Computed values

At the DFT (r2SCAN) level, Mn2HfB2 [I4/mmm] shows a product of resistivity and electron mean free path along the least favourable axis of 25.2 ×10⁻¹⁶ Ω m².
At the DFT (r2SCAN) level, Sr2Pd4BiAs3 [P-4m2] shows a product of resistivity and electron mean free path along the least favourable axis of 30.8 ×10⁻¹⁶ Ω m².
According to r2SCAN+rVV10, Sr4As2N [I4/mmm] has a product of resistivity and electron mean free path along the least favourable axis of 74.8 ×10⁻¹⁶ Ω m² and a transport spin polarization Pt of -43 %.
According to DFT (r2SCAN), Nb12PtZn3 [Pmmm] has a product of resistivity and electron mean free path along the least favourable axis of 20.2 ×10⁻¹⁶ Ω m².
According to r2SCAN+rVV10, Bi6YLa5 [C2/m] has a product of resistivity and electron mean free path along the least favourable axis of 163 ×10⁻¹⁶ Ω m².
According to r2SCAN+rVV10, AuRhBa2N [P4/mmm] has a product of resistivity and electron mean free path along the least favourable axis of 27.9 ×10⁻¹⁶ Ω m².
At the DFT (r2SCAN) level, AmPN3 [C222_1] shows a product of resistivity and electron mean free path along the least favourable axis of 921 ×10⁻¹⁶ Ω m² and a transport spin polarization Pt of 100 %.
At the r2SCAN+rVV10 level, ZrNp2Rb3Se6 [C2/m] shows a product of resistivity and electron mean free path along the least favourable axis of 246 ×10⁻¹⁶ Ω m² and a transport spin polarization Pt of 100 %.
At the DFT (r2SCAN) level, Au2Ir4B3 [Amm2] shows a product of resistivity and electron mean free path along the least favourable axis of 45.7 ×10⁻¹⁶ Ω m².
According to DFT (r2SCAN), BaIr2Ga2 [Fddd] has a product of resistivity and electron mean free path along the least favourable axis of 509 ×10⁻¹⁶ Ω m².
According to DFT (r2SCAN), Ga2AuSc2 [P4/mbm] has a product of resistivity and electron mean free path along the least favourable axis of 23.6 ×10⁻¹⁶ Ω m².
At the DFT (r2SCAN) level, Pd4MoTi5 [P4/mmm] shows a product of resistivity and electron mean free path along the least favourable axis of 18.7 ×10⁻¹⁶ Ω m².